Calculated properties

Ge$_3$Sn$_2$Si$_3$ (space group Cm) by GGA-PBE → unit cell volume 427.8 Å³, number of formula units Z 2, volume per atom 26.74 Å³
Rb3K3HgF8 (space group R-3m) by r²SCAN → volume of the conventional unit cell (hexagonal axes) 959.8 Å³, number of formula units Z 3
C5N4 (space group R3c) by HSE06+D3 → unit cell volume (hexagonal axes, Z = 6) 810.5 Å³
BaMgAu$_2$Ga (space group I$\bar{4}$m2) by r²SCAN → unit cell volume (10 atoms) 240.2 Å³
AlPS$_3$Se (space group P1) by PET-MAD-S 1.6+D3(BJ) (machine-learned potential) → unit cell volume (Z = 1) 138.5 Å³
Ra6Pt2TlBi (space group Amm2) by r2SCAN+rVV10 → volume of the conventional unit cell 876.0 Å³, number of atoms in the cell 20
TaPdCuIn (space group F$\bar{4}$3m) by DFT-LDA → cell volume V (16 atoms) 246.3 Å³, volume per atom 15.40 Å³
BaSeS$_3$ (space group Pnma) by r2SCAN+rVV10 → unit cell volume 527.2 Å³, number of formula units Z 4, volume per atom 26.36 Å³
Fe$_6$Al$_2$GaB$_6$ (space group C2/m) by MACE-MPA-0 (machine-learned potential) → volume of the unit cell (Z = 2) 262.7 Å³
gallium suboxide (space group P$\bar{1}$) by r²SCAN → conventional cell volume 1135 Å³, number of formula units Z 24
TeSe$_3$ (space group P3$_1$21) by r2SCAN+rVV10 → unit cell volume 341.2 Å³, number of formula units Z 3, volume per atom 28.43 Å³
K3WS4 (space group I-43m) by MACE-MPA-0 (machine-learned potential) → cell volume V 485.3 Å³, number of formula units Z 2
Zr$_3$Mo$_2$CrN$_6$ (space group P3m1) by GGA-PBEsol (remark: not the ground state) → conventional cell volume 128.4 Å³, number of atoms in the cell 12
Sc$_4$MgIn$_3$ (space group Pmma) by r²SCAN → volume of the conventional unit cell (16 atoms) 357.8 Å³
HfWO$_5$ (space group C2) by r²SCAN → unit cell volume (28 atoms) 341.3 Å³
NaLuO$_2$ (space group P6$_3$/mmc) by GGA-PBEsol → unit cell volume (Z = 2) 105.2 Å³
CoPtB$_2$ (space group C2/m) by GGA-PBEsol → cell volume 146.2 Å³, number of atoms in the cell 16
ordered Sn$_{0.5}$Ge$_{0.5}$ (space group C2/m) by optB86b-vdW → cell volume 187.9 Å³, number of atoms in the cell 8, volume per atom 23.49 Å³
Cu3VSe2Te2 (space group I-4m2) by GGA-PBEsol → unit-cell volume (32 atoms) 726.0 Å³
ordered CsSn$_{0.5}$Ge$_{0.5}$Br$_3$ (space group R3m) by r2SCAN+rVV10 → volume of the conventional unit cell (hexagonal axes, 30 atoms) 1085 Å³
TiAuAl (space group F$\bar{4}$3m) by LAK → volume of the unit cell (Z = 4) 229.1 Å³
Pb$_5$Hf$_5$O$_{14}$ (space group P1) by r2SCAN+U+rVV10 → volume of the unit cell 356.2 Å³, number of formula units Z 1, volume per atom 14.84 Å³
Co$_2$Pt (space group Cmcm) by r²SCAN → volume of the conventional unit cell 149.8 Å³, number of atoms in the cell 12, volume per atom 12.48 Å³
NaLiAs2S4 (space group P1) by r²SCAN → unit-cell volume (8 atoms) 174.1 Å³
AuTlPb (space group Fmmm) by r²SCAN → cell volume V 627.6 Å³, number of atoms in the cell 24
Ta$_3$Nb$_2$Ni (space group Cmmm) by MACE-MPA-0 (machine-learned potential) → unit cell volume (12 atoms) 204.0 Å³, volume per atom 17.00 Å³
Ru$_4$PtNi (space group Pm) by r²SCAN → conventional cell volume 160.4 Å³, number of atoms in the cell 12
Zr10CrSb5 (space group I422) by GGA-PBE → conventional cell volume 697.6 Å³, number of formula units Z 2
KMoCl$_6$ (space group R$\bar{3}$) by r²SCAN → volume of the unit cell (hexagonal axes, Z = 3) 695.7 Å³
Rb3GeSe3 (space group C2/c) by r2SCAN+rVV10 → cell volume (Z = 8) 1855 Å³
Sr$_5$N$_2$S$_2$ (space group C2/m) by PET-OMAD-S (machine-learned potential) → volume of the conventional unit cell (18 atoms) 440.2 Å³
Ta$_3$Mo$_5$ (space group Cmmm) by HSE → volume of the conventional unit cell 259.3 Å³, number of atoms in the cell 16, volume per atom 16.21 Å³